Calculated properties

When SnPbTe2 (R3m) is calculated with r2SCAN+rVV10, the ferroelectric switching barrier (upper bound) is 77.9 meV per atom, the upper limit on the depth of the polar energy well is -53.0 meV per atom, the upper bound on the theoretical polarization switching field is 19.6 MV/cm and the total-energy difference E(nonpolar reference) − E(polar) is -53.0 meV per atom.